Computed values

film of TiN(001) on TiSi<sub>2</sub>(001) (C54 type) by r2SCAN+rVV10 => interface separation energy 2.14 J/m², adhesion energy W<sub>ad</sub> (capped at twice the metal's surface energy) 2.14 J/m², metal–substrate distance 2.30 angstrom
MoSnCa<sub>2</sub>O<sub>6</sub> in #14 by DFT-r2SCAN => net magnetization 0.19 T
C<sub>6</sub>H<sub>12</sub>N<sub>2</sub>O<sub>5</sub> in #15 by r2SCAN+rVV10 => average Bader volume of C 6.0 Å³, average Bader volume of H 5.1 Å³, average Bader volume of O 14.6 Å³, average Bader volume of N 16.3 Å³
CsLiPbCl4 in P21/m by r2SCAN+rVV10 => closest Li–Cl contact distance 2.28 angstrom, closest Pb–Cl contact distance 2.84 angstrom, closest Cs–Cl contact distance 3.29 angstrom
Au on Ga<sub>2</sub>AsSb(001) by DFT-r2SCAN => interfacial energy σ 0.30 J/m²
YRbS<sub>4</sub> in #125, for T = 600 K by DFT-r2SCAN => frequency at which the normalised accumulated lattice thermal conductivity for 100 nm crystallites reaches 50% 69 cm-1, frequency at which the normalised accumulated lattice thermal conductivity for 100 nm crystallites reaches 90% 169 cm-1
AuRb<sub>2</sub>Br in #166 by RPA@r2SCAN => E<sub>f</sub> -1.2 eV atom⁻¹
Ni<sub>2</sub>CsS<sub>3</sub> in #164 by DFT-r2SCAN => bulk modulus K 35 GPa
Mn<sub>2</sub>LaSi<sub>2</sub> in #139 by DFT-r2SCAN => stiffness coefficient c<sub>11</sub> 182 GPa, stiffness coefficient c<sub>12</sub> 35.9 GPa, stiffness coefficient c<sub>13</sub> 50.9 GPa, stiffness coefficient c<sub>33</sub> 145 GPa, stiffness coefficient c<sub>44</sub> 76.8 GPa, stiffness coefficient c<sub>66</sub> 65.8 GPa
Mo<sub>3</sub>V<sub>4</sub>Nb in #47 by DFT-r2SCAN => shear modulus G 36.5 GPa, Young's modulus (Y) 104 GPa, Poisson's ratio (μ) 0.42, crystal density 8.30 g/cm3, bulk modulus −V(∂P/∂V) 219 GPa, A<sub>U</sub> 3.7
SrGaAsO in P63mc by DFT-r2SCAN => closest Ga–O contact distance 1.86 angstrom, closest Sr–O contact distance 2.44 angstrom, closest Ga–As contact distance 2.48 angstrom
WIr<sub>3</sub> on diamond(001) by DFT-r2SCAN => interfacial energy σ 4.49 J/m²
Sc3NbFe6Al2 in Cm by DFT-PBEsol (remark: the magnetic order is undecided) => largest site-resolved magnetic moment 1.34 μ_B, net magnetization 0.40 T, magnitude of the spin polarisation P at the Fermi energy 4 %, energy by which FM order is favored over the best competing order 2 meV per magnetic atom
tetragonal SiS<sub>2</sub> in #122, Co atom occupying a Si lattice site by r2SCAN with HSE06 band edges => ε(+1/0) − E<sub>v</sub> 0.62 eV, E<sub>c</sub> − ε(+1/0) 3.58 eV, ε(0/-1) − E<sub>v</sub> 1.50 eV, E<sub>c</sub> − ε(0/-1) 2.70 eV, ε(-1/-2) − E<sub>v</sub> 2.65 eV, E<sub>c</sub> − ε(-1/-2) 1.55 eV
HfGe<sub>2</sub>O<sub>6</sub> in #15, Al atom occupying a Hf lattice site by r2SCAN with HSE06 band edges => ε(+1/0) − E<sub>v</sub> 0.97 eV, E<sub>c</sub> − ε(+1/0) 5.00 eV, ε(0/-1) − E<sub>v</sub> 1.55 eV, E<sub>c</sub> − ε(0/-1) 4.42 eV
cubic InP(111)B grown on zinc-blende AlSb(111)A, coincidence cell 4 by r2SCAN+rVV10 with HSE06 band edges (remark: not checked against measurements) => valence band offset E<sub>v</sub>(InP) − E<sub>v</sub>(AlSb) -0.64 eV, conduction band offset E<sub>c</sub>(InP) − E<sub>c</sub>(AlSb) -0.81 eV